Computed values

* MgZn2S2Se in I-4m2: WC unit cell volume 261.9 Å³, number of formula units Z 2
* Ag$_3$Au in C2/m: EAM (force field) unit cell volume (Z = 2) 134.8 Å³, volume per atom 16.85 Å³
* Sc4Se5S in Fdd2: PET-MAD-S 1.6 (machine-learned potential) unit cell volume 1896 Å³, number of formula units Z 8
* NaTe in P$\bar{1}$: HSE unit cell volume 142.2 Å³, number of atoms in the cell 4